| Compound | Space group | Functional | Result |
|---|---|---|---|
| NaCrSi₂O₆ | C2/c, monoclinic | r²SCAN+U | shortest Si–O distance 1.59 Å; shortest Cr–O distance 1.95 Å; shortest Na–O distance 2.37 Å |
| HfFe₄Rh | F4̄3m, cubic | DFT (r2SCAN) | dNN(Fe–Fe) 2.42 Å; shortest Fe–Rh distance 2.85 Å; shortest Hf–Fe distance 2.85 Å |
| quaternary Heusler VFeCoSi | - | DFT (r2SCAN) | shortest Fe–Si distance 2.43 Å; shortest V–Co distance 2.43 Å; shortest V–Fe distance 2.43 Å |
| YInO3 | P63/mmc | DFT (r2SCAN) | shortest In–O distance 2.10 Å; shortest Y–O distance 2.32 Å |
| MnPt₅Ge | P4/mmm, tetragonal | DFT (r2SCAN) | shortest Pt–Ge distance 2.52 Å; shortest Mn–Pt distance 2.77 Å |
| La₂Pd₄GaSi₃ | P4̄m2, tetragonal | DFT (r2SCAN) | shortest Pd–Si distance 2.46 Å; shortest Pd–Ga distance 2.52 Å; shortest La–Pd distance 3.27 Å |
| NiCu₂Au₈ | C2/m, monoclinic | DFT (r2SCAN) | shortest Cu–Au distance 2.69 Å; shortest Ni–Au distance 2.72 Å |
| MgMn4S8 | R-3m | DFT (r2SCAN) | shortest Mn–S distance 2.36 Å; shortest Mg–S distance 2.50 Å |
| Mg₂CuIn₂ | Ibam, orthorhombic | DFT (r2SCAN) | shortest Mg–Cu distance 2.71 Å; shortest Cu–In distance 2.72 Å |
| Rb₂CuCoF₆ | Cmmm, orthorhombic | r²SCAN+U | shortest Cu–F distance 1.90 Å; shortest Co–F distance 2.00 Å; shortest Rb–F distance 2.86 Å |
| LaMg₂PtAu | I4mm, tetragonal | DFT (r2SCAN) | shortest Mg–Pt distance 2.71 Å; shortest Mg–Au distance 2.76 Å; shortest La–Pt distance 3.21 Å |
| Ba₂AuBi | P4/mmm, tetragonal | r²SCAN+rVV10 | shortest Ba–Au distance 3.59 Å; shortest Ba–Bi distance 3.59 Å |
| Fr₂O₂ (francium peroxide) | Immm, orthorhombic | r²SCAN+rVV10 | dNN(O–O) 1.50 Å; shortest Fr–O distance 2.98 Å |
| SrCa₁₂Zn₆ | Im3̄, cubic | DFT (r2SCAN) | dNN(Zn–Zn) 2.45 Å; shortest Ca–Zn distance 2.99 Å; shortest Sr–Ca distance 3.92 Å |
| Gd₃MgPdCd₂Ga₂ | Amm2, orthorhombic | DFT (r2SCAN) | shortest Mg–Pd distance 2.74 Å; shortest Cd–Ga distance 2.82 Å; shortest Gd–Pd distance 2.98 Å |
| SrCoAs₂ | Cmcm, orthorhombic | DFT (r2SCAN) | shortest Co–As distance 2.30 Å; shortest Sr–As distance 3.23 Å |